First-principles data

TbCrO₄ (terbium chromate(V)) in I4₁/a by r2SCAN+U -> single-crystal elastic constant C16 30.1 GPa
TaPt₁₂Al₃ in P4/mmm by r²SCAN -> single-crystal elastic constant C11 360 GPa, single-crystal elastic constant C12 199 GPa, single-crystal elastic constant C13 199 GPa, single-crystal elastic constant C33 353 GPa, single-crystal elastic constant C44 117 GPa, single-crystal elastic constant C66 119 GPa
Ce₂Rh₃Si₅ in Ibam by r²SCAN -> single-crystal elastic constant C44 94.1 GPa, single-crystal elastic constant C55 61.6 GPa, single-crystal elastic constant C66 92.2 GPa
Mg₈RhSn₂ in Immm by r²SCAN -> single-crystal elastic constant C11 91.5 GPa, single-crystal elastic constant C12 49.5 GPa, single-crystal elastic constant C13 30.3 GPa, single-crystal elastic constant C22 61.1 GPa, single-crystal elastic constant C23 33.4 GPa, single-crystal elastic constant C33 71.3 GPa
ZrV2P in Cmcm by r²SCAN -> single-crystal elastic constant C11 303 GPa, single-crystal elastic constant C12 111 GPa, single-crystal elastic constant C13 114 GPa, single-crystal elastic constant C22 307 GPa, single-crystal elastic constant C23 92.9 GPa, single-crystal elastic constant C33 334 GPa
TeO₃ (tellurium(VI) oxide) in Pnna by r²SCAN -> single-crystal elastic constant C44 63.2 GPa, single-crystal elastic constant C55 61.5 GPa, single-crystal elastic constant C66 22.1 GPa
Ba4SrAu2O8 in I4/mmm by r²SCAN -> single-crystal elastic constant C11 121 GPa, single-crystal elastic constant C12 106 GPa, single-crystal elastic constant C13 43.5 GPa, single-crystal elastic constant C33 171 GPa, single-crystal elastic constant C44 30.1 GPa, single-crystal elastic constant C66 67.3 GPa
Sc6GaS5 in C2/m by r²SCAN -> single-crystal elastic constant C46 21.6 GPa